DFT results

When L12 Fe₃Pt is calculated with AM05 (remark: in its own antiferromagnetic order), the total magnetic moment is 0.00 μB/formula unit.
We ran r2SCAN meta-GGA on LiMgPtSn intermetallic [No. 216] and found that its total spin moment is 0.00 μB per formula unit.
When Hf₂TaAl intermetallic [No. 63] is calculated with r2SCAN meta-GGA, the magnetic moment per formula unit is 0.00 μB.
When Sr₃ZnO (strontium zinc oxide) [No. 221] is calculated with r2SCAN meta-GGA, the magnetic moment is 0.00 μB/formula unit.
We ran vdW-DF-cx on TaCo₂ intermetallic [No. 139] (remark: other calculations of this phase find no net moment) and found that its magnetic moment is 1.91 μB/formula unit.
We ran r2SCAN meta-GGA on NiMnVO₄ (nickel manganese vanadium oxide) [No. 74] and found that its magnetic moment per formula unit is 4.00 μB.
When GeAs [No. 107] is calculated with r2SCAN+rVV10, the magnetic moment per formula unit is 0.00 μB.
When Cs₂KLiBr₄ (cesium potassium lithium bromide) [No. 121] is calculated with r2SCAN+rVV10, the magnetic moment per formula unit is 0.00 μB.
We ran r2SCAN meta-GGA on Ag2CuPS4 [I-4] and found that its total spin moment is 0.00 μB per formula unit.
When Fe₅V(PO₄)₆ [No. 1] is calculated with r2SCAN+U, the total spin moment is 5.00 μB/formula unit.
We ran r2SCAN meta-GGA on Mn₁₃Co₁₀B₆ (manganese cobalt boride) [No. 225] (remark: the magnetic order is undecided) and found that its total magnetic moment is 8.91 μB/formula unit.
We ran PBE+U on SrCrSi3O9 [Cc] (remark: another spin order may be lower) and found that its magnetic moment per formula unit is 2.00 μB.